DFT results

formula  symmetry  theory  result
cubic HfO$_2$  Fm$\bar{3}$m  MACE-MPA-0+D3(BJ) (machine-learned potential)  unit-cell volume 128.6 Å³; number of atoms in the cell 12
MnVO$_3$  Cc  r²SCAN+U  unit cell volume 209.4 Å³; number of formula units Z 4
Mn$_2$Rh$_3$Sb  P$\bar{3}$m1  SevenNet-0 (machine-learned potential)  cell volume (Z = 1) 91.57 Å³; volume per atom 15.26 Å³
LiAlPb$_2$O$_6$  R3  MACE-MPA-0 (machine-learned potential)  unit cell volume (hexagonal axes) 362.5 Å³; number of atoms in the cell 30